DFT results

r2SCAN meta-GGA predicts that K2CrPN4 (space group I-4, tetragonal) has a mean Bader basin volume (K) of 18.3 Å³, a mean Bader basin volume (Cr) of 8.1 Å³, a mean Bader basin volume (P) of 3.5 Å³ and a mean Bader basin volume (N) of 16.4 Å³.

r2SCAN+U predicts that YbFeTeO6 (space group P-31c, trigonal) has a mean Bader basin volume (Yb) of 12.7 Å³, a mean Bader basin volume (Fe) of 7.5 Å³, a mean Bader basin volume (Te) of 8.3 Å³ and a mean Bader basin volume (O) of 13.5 Å³.

r2SCAN+rVV10 predicts that Rb2CdGeCl6 (space group Fm-3m) has a mean Bader basin volume (Rb) of 29.9 Å³, a mean Bader basin volume (Cd) of 15.3 Å³, a mean Bader basin volume (Ge) of 15.1 Å³ and a mean Bader basin volume (Cl) of 31.7 Å³.

r2SCAN meta-GGA predicts that Zn2Sn3O8 (space group C2/m) has a mean Bader basin volume (Zn) of 10.5 Å³, a mean Bader basin volume (Sn) of 10.0 Å³ and a mean Bader basin volume (O) of 13.7 Å³.

r2SCAN meta-GGA predicts that Y2Fe2Rh2IrB4 (space group Fmmm, orthorhombic) has a mean Bader basin volume (Y) of 14.7 Å³, a mean Bader basin volume (Fe) of 12.1 Å³, a mean Bader basin volume (Rh) of 17.2 Å³, a mean Bader basin volume (Ir) of 21.0 Å³ and a mean Bader basin volume (B) of 9.2 Å³.

r2SCAN+rVV10 predicts that PdPS (space group Pbcn) has a mean Bader basin volume (Pd) of 18.1 Å³, a mean Bader basin volume (P) of 14.9 Å³ and a mean Bader basin volume (S) of 21.4 Å³.

r2SCAN+rVV10 gives C20H16N2 (space group P21, monoclinic) a mean Bader basin volume (C) of 11.1 Å³, a mean Bader basin volume (H) of 6.7 Å³ and a mean Bader basin volume (N) of 11.0 Å³.

r2SCAN meta-GGA gives SrPtAl11 (space group C2/m, monoclinic) a mean Bader basin volume (Sr) of 18.1 Å³, a mean Bader basin volume (Pt) of 34.5 Å³ and a mean Bader basin volume (Al) of 16.0 Å³.

r2SCAN meta-GGA predicts that Tb5Ir4Ge10 (space group P4/mbm, tetragonal) has a mean Bader basin volume (Tb) of 16.8 Å³, a mean Bader basin volume (Ir) of 22.5 Å³ and a mean Bader basin volume (Ge) of 19.0 Å³.

r2SCAN+rVV10 gives PbInI2Cl (space group Cmcm) a mean Bader basin volume (Pb) of 26.1 Å³, a mean Bader basin volume (In) of 30.4 Å³, a mean Bader basin volume (I) of 46.7 Å³ and a mean Bader basin volume (Cl) of 33.9 Å³.

r2SCAN+U predicts that CuPtCrO6 (space group C2/c, monoclinic) has a mean Bader basin volume (Cu) of 8.9 Å³, a mean Bader basin volume (Pt) of 11.6 Å³, a mean Bader basin volume (Cr) of 6.5 Å³ and a mean Bader basin volume (O) of 10.8 Å³.

r2SCAN meta-GGA predicts that SmRe4Si2 (space group P42/mnm, tetragonal) has a mean Bader basin volume (Sm) of 16.2 Å³, a mean Bader basin volume (Re) of 17.6 Å³ and a mean Bader basin volume (Si) of 13.3 Å³.